{"formula": "GeSi", "sg": "R3, no. 146", "xc": "GFN1-xTB (tight binding)", "cell volume (hexagonal axes) [Å³]": 505.6, "number of atoms in the cell": 24}
{"formula": "BrIOPa", "sg": "R3m, no. 160", "xc": "r2SCAN+rVV10", "cell volume (hexagonal axes) [Å³]": 304.6, "number of formula units Z": 3}
{"formula": "YZrSb", "sg": "P4/nmm", "xc": "HSE06", "cell volume (6 atoms) [Å³]": 151.7}
{"formula": "Mo2S3Te", "sg": "P3m1, no. 156", "xc": "r2SCAN+D3(BJ)", "cell volume [Å³]": 117.0, "number of formula units Z": 1}
{"formula": "C15 Zn2Zr", "sg": "Fd-3m, no. 227", "xc": "r²SCAN", "cell volume (24 atoms) [Å³]": 396.2}
{"formula": "w-BN", "sg": "P63mc", "xc": "HSE06", "cell volume [Å³]": 23.32, "number of formula units Z": 2, "volume per atom [Å³]": 5.830}
{"formula": "C2TiV2", "sg": "R-3m, no. 166", "xc": "HSE06", "cell volume (hexagonal axes) [Å³]": 154.9, "number of atoms in the cell": 15, "volume per atom [Å³]": 10.32}
{"formula": "Au2PdSn", "sg": "Fm-3m, no. 225", "xc": "PBEsol", "cell volume [Å³]": 279.7, "number of atoms in the cell": 16}
{"formula": "dimagnesium tricarbide (Mg2C3)", "sg": "C2/m, no. 12", "xc": "PBEsol", "cell volume (Z = 2) [Å³]": 107.8}
{"formula": "Hf2InW", "sg": "P4/mmm, no. 123", "xc": "HSE06", "cell volume (4 atoms) [Å³]": 80.28}
{"formula": "Cu2In2NiRhZr2", "sg": "P-4m2, no. 115", "xc": "PET-OMat-S (machine-learned potential)", "cell volume [Å³]": 132.9, "number of formula units Z": 1, "volume per atom [Å³]": 16.61}
{"formula": "O4SiSn", "sg": "Pmn21, no. 31", "xc": "MACE-MPA-0 (machine-learned potential)", "cell volume [Å³]": 122.7, "number of formula units Z": 2}
{"formula": "Ca3Ga3Ge2SbO14", "sg": "P321", "xc": "PBEsol", "cell volume [Å³]": 290.5, "number of atoms in the cell": 23, "volume per atom [Å³]": 12.63}
{"formula": "AlAs4S16Sc3", "sg": "I-4, no. 82", "xc": "PET-OMat-S (machine-learned potential)", "cell volume (48 atoms) [Å³]": 1313}
{"formula": "tetragonal WO3", "sg": "P4/ncc", "xc": "SevenNet-l3i5 (machine-learned potential)", "cell volume [Å³]": 229.7, "number of atoms in the cell": 16}
{"formula": "LaN2OTa", "sg": "Ima2, no. 46", "xc": "MACE-MPA-0 (machine-learned potential)", "cell volume (Z = 4) [Å³]": 269.0, "volume per atom [Å³]": 13.45}
{"formula": "nitrosyl hexafluorophosphate ((NO)(PF6))", "sg": "R3m, no. 160", "xc": "r2SCAN+rVV10", "cell volume (hexagonal axes, 27 atoms) [Å³]": 315.6}
{"formula": "NdPtAl", "sg": "Pnma", "xc": "r²SCAN", "cell volume [Å³]": 250.7, "number of atoms in the cell": 12, "volume per atom [Å³]": 20.89}
{"formula": "KTlPdClBr3", "sg": "Pm", "xc": "PBEsol", "cell volume (7 atoms) [Å³]": 224.1}
{"formula": "AuLaO", "sg": "P4/nmm, no. 129", "xc": "r²SCAN", "cell volume [Å³]": 124.0, "number of formula units Z": 2}
{"formula": "HgMgO2", "sg": "C2/c, no. 15", "xc": "PBEsol", "cell volume [Å³]": 207.8, "number of atoms in the cell": 16}
{"formula": "ZnYScAl", "sg": "F-43m", "xc": "LDA", "cell volume (Z = 4) [Å³]": 316.4}
{"formula": "C7H5N3O6", "sg": "P-1, no. 2", "xc": "rVV10", "remark": "doubtful: the cell isn't fully relaxed", "cell volume [Å³]": 425.3, "number of atoms in the cell": 42}
{"formula": "Co4CuFePd6", "sg": "Pmm2, no. 25", "xc": "MACE-MPA-0 (machine-learned potential)", "cell volume (Z = 1) [Å³]": 163.3, "volume per atom [Å³]": 13.61}
{"formula": "Ag4Na4SSeTe2", "sg": "I4mm, no. 107", "xc": "PET-OMat-S+D3(BJ) (machine-learned potential)", "cell volume [Å³]": 532.9, "number of formula units Z": 2, "volume per atom [Å³]": 22.21}
{"formula": "O3Rb2V", "sg": "Cmcm, no. 63", "xc": "r2SCAN+U", "cell volume (24 atoms) [Å³]": 408.7}
{"formula": "Nd2O12Te3", "sg": "C2/c, no. 15", "xc": "r²SCAN", "cell volume [Å³]": 911.2, "number of formula units Z": 4, "volume per atom [Å³]": 13.40}
{"formula": "In2W3O12", "sg": "P213", "xc": "PBEsol", "cell volume (Z = 4) [Å³]": 1357, "volume per atom [Å³]": 19.95}
{"formula": "Sc3Pb", "sg": "I4/mmm", "xc": "PET-MAD-S 1.6 (machine-learned potential)", "cell volume [Å³]": 189.3, "number of formula units Z": 2}
{"formula": "AlLu2O6Y", "sg": "I4/m, no. 87", "xc": "PBEsol", "cell volume [Å³]": 235.9, "number of formula units Z": 2}
{"formula": "Al2As3GaInSb", "sg": "Amm2, no. 38", "xc": "MACE-MPA-0 (machine-learned potential)", "cell volume [Å³]": 421.9, "number of atoms in the cell": 16}
{"formula": "Mn3P4Y2", "sg": "C2/m, no. 12", "xc": "r2SCAN+rVV10", "cell volume [Å³]": 684.7, "number of atoms in the cell": 36}